DFT results

Compound	Symmetry	Theory	Result
MgYPdRh	F-43m	r²SCAN	cell volume V 289.9 Å³; number of atoms in the cell 16
HgSnF6	R-3	vdW-DF2	unit-cell volume (hexagonal axes) 385.0 Å³; number of formula units Z 3
Ga4PAs2Sb	Cm	PET-OMat-S (machine-learned potential)	unit cell volume (16 atoms) 392.5 Å³
WAlO4	C2/m	GGA-PBEsol	unit cell volume (Z = 4) 238.7 Å³; volume per atom 9.944 Å³
MgHg3S4	R3m	SevenNet-0 (machine-learned potential)	volume of the unit cell (hexagonal axes) 625.1 Å³; number of formula units Z 3; volume per atom 26.05 Å³
Mg4PdAl	I422	r²SCAN	unit cell volume (Z = 2) 234.5 Å³; volume per atom 19.54 Å³
YScAl4	F-43m	LDA	volume of the unit cell 434.2 Å³; number of atoms in the cell 24
Sr2NbO4	I4/mmm	r²SCAN	volume of the conventional unit cell (Z = 2) 204.3 Å³
BaThSe3	Pnma	r²SCAN	volume of the unit cell (Z = 4) 619.0 Å³; volume per atom 30.95 Å³
Ga3AlN4	Pm	GGA-PBE	unit-cell volume 92.03 Å³; number of formula units Z 1
Li2TeO3	Cc	LDA	volume of the conventional unit cell (24 atoms) 281.5 Å³; volume per atom 11.73 Å³
Ni8CrGe7Te8O48	C2	r²SCAN+U	cell volume (144 atoms) 1529 Å³
VTi2SiC4	P3m1	AM05	cell volume (Z = 1) 93.87 Å³
Mg2ScVO6	Cc	GGA-PBE	unit cell volume 477.9 Å³; number of atoms in the cell 40; volume per atom 11.95 Å³
CaNi2GeSi	P4/nmm	r²SCAN	unit cell volume 155.3 Å³; number of atoms in the cell 10; volume per atom 15.53 Å³
MoW3Se12	R-3	PET-OMAD-S (machine-learned potential)	conventional cell volume (hexagonal axes) 1044 Å³; number of formula units Z 3
Tm3Ni6Ga2	Im-3m	r²SCAN	unit cell volume 669.2 Å³; number of atoms in the cell 44
KLiZn(N3)4	I222	r²SCAN	unit-cell volume (Z = 2) 546.0 Å³
GeS2	P2_1/c	HSE06+D3	cell volume V 278.4 Å³; number of atoms in the cell 12
ordered Ta1.5Nb1.5Sn	P4mm	r²SCAN	unit cell volume (8 atoms) 152.6 Å³
Ca2ScAuO6	Fm-3m	r²SCAN	unit cell volume (Z = 4) 498.5 Å³
NaTaSe2	P6_3/mmc	r²SCAN+rVV10	unit cell volume (8 atoms) 159.1 Å³; volume per atom 19.89 Å³
AuI	P4_2/ncm	r²SCAN-L	unit-cell volume (8 atoms) 282.6 Å³
NaAlBrCl3	Cm	r²SCAN+rVV10	unit cell volume (Z = 2) 322.4 Å³